Simulation summary

r²SCAN predicts that GaPd2 in Pnma has a v_F (rms) of 5.61 10⁵ m/s and an anisotropy ratio of the plasma frequency (max/min) of 1.55.

SCAN predicts that a (100)-oriented surface of ordered Sn0.25Si0.75 in P2/m (H-passivated thin film, t = 22.8 Å) has a calculated electronic band gap of 0.50 eV.

r²SCAN gives Cs3AsO4 in I-43m a net magnetic moment μ of 0.00 Bohr magnetons per atom.

PBEsol gives Al4OsRu3 in Im-3m a bulk modulus of 229 GPa.

As measured, MgGeP2 (sphalerite, F-43m) has a band gap of 2.0 eV. PBEsol gives MgGeP2 (magnesium germanium phosphide) in P3m1 a calculated electronic band gap of 0.00 eV.

HSE06 predicts that Mn3SeS2 in Imm2 has a calculated direct band gap of 3.39 eV.

r²SCAN predicts that SnEu3 in Pm-3m has a heat of formation of -0.53 eV/atom.

LDA predicts that Al2InP2Sb in I-4m2 has a heat of formation of -0.28 eV/atom.